Computed values

Crystal	Symmetry	Theory	Result
In2Te3	#9	r2SCAN+rVV10	volume of the conventional unit cell (20 atoms) 722.8 Å³
NaCaAlAs2	#47	PBE+D4	volume of the conventional unit cell 140.5 Å³; number of atoms in the cell 5; volume per atom 28.11 Å³
Sn3Ge3N8	#146	PET-OMat-S+D3(BJ) (machine-learned potential)	volume of the conventional unit cell (hexagonal axes, 42 atoms) 556.1 Å³
Tl2ClI	#166	RPBE	volume of the conventional unit cell (hexagonal axes) 524.0 Å³; number of atoms in the cell 12
AlGa3S6	#1	PBEsol+D3(BJ)	volume of the conventional unit cell 205.0 Å³; number of formula units Z 1
Ga4TeSeS2	#156	PBE+D3(BJ)	volume of the conventional unit cell 194.4 Å³; number of formula units Z 1
CdAs	Pbca	DFT-PBE	volume of the conventional unit cell (Z = 8) 396.1 Å³
Ba3Sn3N4	P1	DFT (r2SCAN)	volume of the conventional unit cell 1019 Å³; number of formula units Z 4
BaCu2O4	Pnma	DFT (r2SCAN)	volume of the conventional unit cell 439.0 Å³; number of atoms in the cell 28
ZrSi3S8	#164	r2SCAN+rVV10	volume of the conventional unit cell 234.4 Å³; number of formula units Z 1
Y2Pd4Ga3Ge	P-4m2	DFT (r2SCAN)	volume of the conventional unit cell 182.6 Å³; number of atoms in the cell 10
InAl5Sb6	#21	DFT-PBEsol	volume of the conventional unit cell (24 atoms) 723.3 Å³
In2AlAs2Sb	I-4m2	DFT-PBE	volume of the conventional unit cell 353.6 Å³; number of formula units Z 2
Ca3Ga3N5	#2	DFT (r2SCAN)	volume of the conventional unit cell (Z = 2) 303.6 Å³; volume per atom 13.80 Å³
GeSeS	#142	r2SCAN+rVV10	volume of the conventional unit cell 2455 Å³; number of formula units Z 32
CuIn	#166	DFT-PBEsol	volume of the conventional unit cell (hexagonal axes) 103.8 Å³; number of formula units Z 3
monoclinic Y2O3	-	DFT (r2SCAN)	volume of the conventional unit cell (Z = 6) 412.8 Å³
Pd5BiSe2	I4/mmm	r2SCAN+D3(BJ)	volume of the conventional unit cell (Z = 2) 299.6 Å³; volume per atom 18.73 Å³
CdSnZn2O4	#44	PBEsol+D3	volume of the conventional unit cell 232.7 Å³; number of atoms in the cell 16
monoclinic ZrMo2O8	#15	PET-OMat-S (machine-learned potential)	volume of the conventional unit cell 596.2 Å³; number of formula units Z 4
ThRu2Ge2	#139	DFT (r2SCAN)	volume of the conventional unit cell 182.2 Å³; number of formula units Z 2
Sc2AlN3	I-4m2	DFT-PBE	volume of the conventional unit cell 159.0 Å³; number of atoms in the cell 12
Cs2CoF5	#123	r2SCAN+rVV10	volume of the conventional unit cell 166.0 Å³; number of formula units Z 1
Sr2ZnP2	#36	HSEsol	volume of the conventional unit cell 491.4 Å³; number of atoms in the cell 20; volume per atom 24.57 Å³